Simulation summary

Sc3TiO6 (P-1) was studied in r2SCAN+U, where its Curie Weiss temperature equals 2.9 K.
Within vdW-DF-C09, Pd2Ni (I4/mmm) (+1% uniaxial strain along [001]) is found to have a calculated band gap of 0.00 eV.
Within r2SCAN+rVV10, MgCd3Te4 (I-42m) is found to have a shear modulus of 13.4 GPa, a Young's modulus of 36.2 GPa, a Poisson ratio of 0.35, a density of 5.28 g/cm³, a hydrostatic bulk modulus of 41.5 GPa and a universal anisotropy index of 1.0.
BeHf/a-HfO2 was studied in r2SCAN with HSE06 band edges (remark: a learned potential made the glass; doubtful), where its hole barrier equals 4.357 eV.